Simulation summary

1. Al4 Ga3 Pt1 Sr2 (P-4m2): DFT-r2SCAN Poisson ratio 0.31, density 5.53 g/cc, bulk modulus under hydrostatic loading 68.3 GPa
2. Ag1 Pd4 Sn3 Sr2 (P-4m2): DFT-r2SCAN Poisson ratio 0.42, density 7.74 g/cc, bulk modulus under hydrostatic loading 79.9 GPa
3. Ge2 Pd2 Y1 (P4/nmm): DFT-r2SCAN Poisson ratio 0.41, density 8.11 g/cc, bulk modulus under hydrostatic loading 126 GPa
4. Ba2AuZn4Ge3 (P-4m2): DFT-r2SCAN Poisson ratio 0.33, density 7.24 g/cc, bulk modulus under hydrostatic loading 61.7 GPa, P-wave velocity V_P 3.59 km/s